First-principles data

According to DFT-r2SCAN, orthorhombic Ba2Cu3O5 [#71] has a total magnetic moment of 0.00 μB/formula unit.
At the DFT-PBEsol level, monoclinic Co4AgRuAl4 [#10] (remark: another spin order may be lower) shows a total spin moment per formula unit of 5.09 μB.
According to PBE+U, cubic EuPtCu12 [#226] has a magnetic moment of 0.00 μB/formula unit.
At the DFT-PBEsol level, tetragonal PdNi3 [#139] shows a net magnetic moment of 2.41 μB/formula unit.